Crystal & Symmetry & Theory & Result \\
\hline
MgTi2O4 & Cmcm, #63 & PBEsol+DMFT & Sommerfeld coefficient γ 9.037 mJ/(mol K²) \\
Y2RuO6 & P21/c, #14 & r²SCAN & C_V,m at 50 K 27.9 J/(mol K); C_V,m at 100 K 71.1 J/(mol K); C_V,m at 200 K 137.7 J/(mol K); C_V,m at 298 K 173.7 J/(mol K); C_V,m at 600 K 208.8 J/(mol K); C_V,m at 1000 K 218.7 J/(mol K) \\